Calculated properties

Calculations on La₆AuSn₂ (space group P6̄2m) with DFT (r2SCAN) (remark: metallic, and in good metals electrons carry most of the heat) yield a B/G ratio of 2.73, a speed of sound (longitudinal) of 3.14 km s⁻¹, a transverse sound velocity of 1.56 km s⁻¹, an average sound velocity of 1.75 km s⁻¹, a ΘD of 162 K and a κL,min of 0.34 W/mK.
Calculations on Ag₂HfF₆ (space group P6̄2m) with DFT (r2SCAN) yield a B/G ratio of 4.62, a speed of sound (longitudinal) of 3.90 km s⁻¹, a transverse sound velocity of 1.60 km s⁻¹, an average sound velocity of 1.81 km s⁻¹, a ΘD of 233 K and a κL,min of 0.74 W/mK.
With r²SCAN+rVV10, we obtain for SrBiSe₃ (space group C2/m) a B/G ratio of 2.75, a speed of sound (longitudinal) of 3.01 km s⁻¹, a transverse sound velocity of 1.49 km s⁻¹, an average sound velocity of 1.67 km s⁻¹, a ΘD of 157 K and a κL,min of 0.33 W/mK.
Calculations on MnZn2Al (space group P4/mmm) with DFT (r2SCAN) (remark: metallic, and in good metals electrons carry most of the heat) yield a B/G ratio of 1.57, a speed of sound (longitudinal) of 5.49 km s⁻¹, a transverse sound velocity of 3.22 km s⁻¹, an average sound velocity of 3.57 km s⁻¹, a ΘD of 443 K and a κL,min of 1.2 W/mK.
Calculations on RhBi₂ (space group P2₁/c) with DFT (r2SCAN) (remark: metallic, and in good metals electrons carry most of the heat) yield a B/G ratio of 2.08, a speed of sound (longitudinal) of 3.61 km s⁻¹, a transverse sound velocity of 1.96 km s⁻¹, an average sound velocity of 2.18 km s⁻¹, a ΘD of 223 K and a κL,min of 0.49 W/mK.
Calculations on Na₂ThAs₂ (space group P3̄m1) with r²SCAN+rVV10 yield a B/G ratio of 1.61, a speed of sound (longitudinal) of 4.04 km s⁻¹, a transverse sound velocity of 2.36 km s⁻¹, an average sound velocity of 2.61 km s⁻¹, a ΘD of 262 K and a κL,min of 0.55 W/mK.
With DFT (r2SCAN), we obtain for La₅RhAu₂ (space group Pbam) (remark: metallic, and in good metals electrons carry most of the heat) a B/G ratio of 3.41, a speed of sound (longitudinal) of 2.83 km s⁻¹, a transverse sound velocity of 1.30 km s⁻¹, an average sound velocity of 1.47 km s⁻¹, a ΘD of 141 K and a κL,min of 0.31 W/mK.
With DFT (r2SCAN), we obtain for Zr₂Fe₃Ga₄ (space group Fmmm) (remark: metallic, and in good metals electrons carry most of the heat) a B/G ratio of 1.95, a speed of sound (longitudinal) of 5.40 km s⁻¹, a transverse sound velocity of 2.98 km s⁻¹, an average sound velocity of 3.32 km s⁻¹, a ΘD of 399 K and a κL,min of 1.0 W/mK.
With DFT (r2SCAN), we obtain for ZrNiZn₂ (space group Cmcm) (remark: metallic, and in good metals electrons carry most of the heat) a B/G ratio of 2.98, a speed of sound (longitudinal) of 5.00 km s⁻¹, a transverse sound velocity of 2.41 km s⁻¹, an average sound velocity of 2.71 km s⁻¹, a ΘD of 327 K and a κL,min of 0.90 W/mK.
With DFT (r2SCAN), we obtain for Sc6Co5Ni (space group Cmmm) (remark: metallic, and in good metals electrons carry most of the heat) a B/G ratio of 1.56, a speed of sound (longitudinal) of 5.84 km s⁻¹, a transverse sound velocity of 3.43 km s⁻¹, an average sound velocity of 3.80 km s⁻¹, a ΘD of 454 K and a κL,min of 1.1 W/mK.
With DFT (r2SCAN), we obtain for half-Heusler HfRhAs a B/G ratio of 2.70, a speed of sound (longitudinal) of 4.80 km s⁻¹, a transverse sound velocity of 2.39 km s⁻¹, an average sound velocity of 2.69 km s⁻¹, a ΘD of 303 K and a κL,min of 0.77 W/mK.
Calculations on Sr₂Au₃GaAl₄ (space group P4̄m2) with DFT (r2SCAN) (remark: metallic, and in good metals electrons carry most of the heat) yield a B/G ratio of 2.63, a speed of sound (longitudinal) of 4.00 km s⁻¹, a transverse sound velocity of 2.01 km s⁻¹, an average sound velocity of 2.25 km s⁻¹, a ΘD of 243 K and a κL,min of 0.58 W/mK.